Simulation summary

crystal  symmetry  method  result
Ga2Si2Y3  C2/m, #12  r2SCAN meta-GGA  energy above hull (E_hull) 65 meV/atom; cohesion energy 4.69 eV atom⁻¹; electronic density of states at the Fermi level N(E_F) 0.47 per eV per atom; Sommerfeld parameter γ from the bare DOS at E_F 7.70 mJ/(mol K²); ρ_calc 5.08 g/cc
GaMn  I4/mmm, #139  r2SCAN meta-GGA  energy above hull (E_hull) 119 meV/atom; cohesion energy 3.15 eV atom⁻¹; electronic density of states at the Fermi level N(E_F) 0.63 per eV per atom; Sommerfeld parameter γ from the bare DOS at E_F 2.98 mJ/(mol K²); ρ_calc 6.55 g/cc
Br6Cs2NiRb  P-3m1, #164  r2SCAN+U+rVV10  energy above hull (E_hull) 115 meV/atom; electronic density of states at the Fermi level N(E_F) 0.22 per eV per atom; Sommerfeld parameter γ from the bare DOS at E_F 5.2 mJ/(mol K²); ρ_calc 3.78 g/cc
GaNTi2Zr  P4/mmm, #123  r2SCAN meta-GGA  energy above hull (E_hull) 112 meV/atom; cohesion energy 5.61 eV atom⁻¹; electronic density of states at the Fermi level N(E_F) 0.43 per eV per atom; Sommerfeld parameter γ from the bare DOS at E_F 5.05 mJ/(mol K²); ρ_calc 5.98 g/cc
CuNi3  P4/mmm, #123  r2SCAN meta-GGA  energy above hull (E_hull) 32 meV/atom; cohesion energy 4.43 eV atom⁻¹; electronic density of states at the Fermi level N(E_F) 0.78 per eV per atom; Sommerfeld parameter γ from the bare DOS at E_F 7.36 mJ/(mol K²); ρ_calc 9.28 g/cc
CeIr2Zn20  Fd-3m  r2SCAN meta-GGA  energy above hull (E_hull) 9 meV/atom; cohesion energy 2.31 eV atom⁻¹; electronic density of states at the Fermi level N(E_F) 0.34 per eV per atom; Sommerfeld parameter γ from the bare DOS at E_F 18.2 mJ/(mol K²); ρ_calc 8.62 g/cc; formation energy E_f calculated with spin–orbit coupling (SOC) -0.233 eV atom⁻¹
AuMo6Se6  C2/m, #12  r2SCAN+rVV10  energy above hull (E_hull) 117 meV/atom; cohesion energy 4.72 eV atom⁻¹; electronic density of states at the Fermi level N(E_F) 0.38 per eV per atom; Sommerfeld parameter γ from the bare DOS at E_F 11.6 mJ/(mol K²); ρ_calc 7.35 g/cc; formation energy E_f calculated with spin–orbit coupling (SOC) -0.399 eV atom⁻¹
C2Ga2Mn3Nb  P3m1, #156  r2SCAN meta-GGA  energy above hull (E_hull) 72 meV/atom; cohesion energy 4.86 eV atom⁻¹; electronic density of states at the Fermi level N(E_F) 0.26 per eV per atom; Sommerfeld parameter γ from the bare DOS at E_F 4.88 mJ/(mol K²); ρ_calc 7.10 g/cc
C4NbZr3  R-3m, #166  r2SCAN meta-GGA  energy above hull (E_hull) 7 meV/atom; cohesion energy 7.67 eV atom⁻¹; electronic density of states at the Fermi level N(E_F) 0.25 per eV per atom; Sommerfeld parameter γ from the bare DOS at E_F 4.72 mJ/(mol K²); ρ_calc 6.85 g/cc
Ca2CuSi  R3m, #160  r2SCAN+rVV10  energy above hull (E_hull) 50 meV/atom; cohesion energy 3.72 eV atom⁻¹; electronic density of states at the Fermi level N(E_F) 0.73 per eV per atom; Sommerfeld parameter γ from the bare DOS at E_F 6.88 mJ/(mol K²); ρ_calc 2.65 g/cc
BCNb2  Cmcm, #63  r2SCAN meta-GGA  energy above hull (E_hull) 33 meV/atom; cohesion energy 7.40 eV atom⁻¹; electronic density of states at the Fermi level N(E_F) 0.34 per eV per atom; Sommerfeld parameter γ from the bare DOS at E_F 3.16 mJ/(mol K²); ρ_calc 7.52 g/cc
Pt3Sc2Zn2  C2/m, #12  r2SCAN meta-GGA  energy above hull (E_hull) 49 meV/atom; cohesion energy 4.99 eV atom⁻¹; electronic density of states at the Fermi level N(E_F) 0.41 per eV per atom; Sommerfeld parameter γ from the bare DOS at E_F 6.79 mJ/(mol K²); ρ_calc 11.37 g/cc; formation energy E_f calculated with spin–orbit coupling (SOC) -0.960 eV atom⁻¹
FMn2O3  C2, #5  r2SCAN+U  energy above hull (E_hull) 44 meV/atom; electronic density of states at the Fermi level N(E_F) 0.17 per eV per atom; Sommerfeld parameter γ from the bare DOS at E_F 2.40 mJ/(mol K²); ρ_calc 4.87 g/cc
Al6Cu5Pt  Immm, #71  r2SCAN meta-GGA  energy above hull (E_hull) 69 meV/atom; cohesion energy 4.24 eV atom⁻¹; electronic density of states at the Fermi level N(E_F) 0.21 per eV per atom; Sommerfeld parameter γ from the bare DOS at E_F 5.8 mJ/(mol K²); ρ_calc 7.09 g/cc; formation energy E_f calculated with spin–orbit coupling (SOC) -0.345 eV atom⁻¹
Ca2Li2O10Ta3  I4/mmm, #139  r2SCAN meta-GGA  energy above hull (E_hull) 58 meV/atom; cohesion energy 6.54 eV atom⁻¹; electronic density of states at the Fermi level N(E_F) 0.15 per eV per atom; Sommerfeld parameter γ from the bare DOS at E_F 6.1 mJ/(mol K²); ρ_calc 6.48 g/cc; formation energy E_f calculated with spin–orbit coupling (SOC) -3.036 eV atom⁻¹
Ba5Zn2Sn  I4/mcm  r2SCAN meta-GGA  energy above hull (E_hull) 35 meV/atom; cohesion energy 2.41 eV atom⁻¹; electronic density of states at the Fermi level N(E_F) 0.67 per eV per atom; Sommerfeld parameter γ from the bare DOS at E_F 12.56 mJ/(mol K²); ρ_calc 4.66 g/cc; formation energy E_f calculated with spin–orbit coupling (SOC) -0.358 eV atom⁻¹
Ni8SbSi2  C2/m, #12  r2SCAN meta-GGA  energy above hull (E_hull) 76 meV/atom; cohesion energy 4.75 eV atom⁻¹; electronic density of states at the Fermi level N(E_F) 0.66 per eV per atom; Sommerfeld parameter γ from the bare DOS at E_F 17.2 mJ/(mol K²); ρ_calc 8.42 g/cc; formation energy E_f calculated with spin–orbit coupling (SOC) -0.286 eV atom⁻¹
La2Mg16Bi  R3m  r2SCAN meta-GGA  energy above hull (E_hull) 61 meV/atom; cohesion energy 2.10 eV atom⁻¹; electronic density of states at the Fermi level N(E_F) 0.41 per eV per atom; Sommerfeld parameter γ from the bare DOS at E_F 18.2 mJ/(mol K²); ρ_calc 3.06 g/cc; formation energy E_f calculated with spin–orbit coupling (SOC) -0.120 eV atom⁻¹
Zr2Ir2Zn  Immm  r2SCAN meta-GGA  energy above hull (E_hull) 81 meV/atom; cohesion energy 6.21 eV atom⁻¹; electronic density of states at the Fermi level N(E_F) 0.84 per eV per atom; Sommerfeld parameter γ from the bare DOS at E_F 9.90 mJ/(mol K²); ρ_calc 11.75 g/cc; formation energy E_f calculated with spin–orbit coupling (SOC) -0.793 eV atom⁻¹
Mo2Nb6Ti  C2/m, #12  r2SCAN meta-GGA  energy above hull (E_hull) 12 meV/atom; cohesion energy 6.11 eV atom⁻¹; electronic density of states at the Fermi level N(E_F) 1.13 per eV per atom; Sommerfeld parameter γ from the bare DOS at E_F 24.03 mJ/(mol K²); ρ_calc 8.50 g/cc
AuCa8Ga2  C2/m, #12  r2SCAN meta-GGA  energy above hull (E_hull) 26 meV/atom; cohesion energy 2.73 eV atom⁻¹; electronic density of states at the Fermi level N(E_F) 0.55 per eV per atom; Sommerfeld parameter γ from the bare DOS at E_F 14.3 mJ/(mol K²); ρ_calc 3.25 g/cc; formation energy E_f calculated with spin–orbit coupling (SOC) -0.395 eV atom⁻¹
Au2Ga2Mg2Y  R-3m, #166  r2SCAN meta-GGA  energy above hull (E_hull) 63 meV/atom; cohesion energy 3.48 eV atom⁻¹; electronic density of states at the Fermi level N(E_F) 0.51 per eV per atom; Sommerfeld parameter γ from the bare DOS at E_F 8.47 mJ/(mol K²); ρ_calc 7.99 g/cc; formation energy E_f calculated with spin–orbit coupling (SOC) -0.644 eV atom⁻¹
Ti4Rh3Zn  P4/mmm  r2SCAN meta-GGA  energy above hull (E_hull) 73 meV/atom; cohesion energy 5.21 eV atom⁻¹; electronic density of states at the Fermi level N(E_F) 0.83 per eV per atom; Sommerfeld parameter γ from the bare DOS at E_F 15.60 mJ/(mol K²); ρ_calc 7.84 g/cc
Ca4NiSn8  Pmm2, #25  r2SCAN meta-GGA  energy above hull (E_hull) 83 meV/atom; cohesion energy 3.45 eV atom⁻¹; electronic density of states at the Fermi level N(E_F) 0.49 per eV per atom; Sommerfeld parameter γ from the bare DOS at E_F 15.1 mJ/(mol K²); ρ_calc 5.70 g/cc; formation energy E_f calculated with spin–orbit coupling (SOC) -0.446 eV atom⁻¹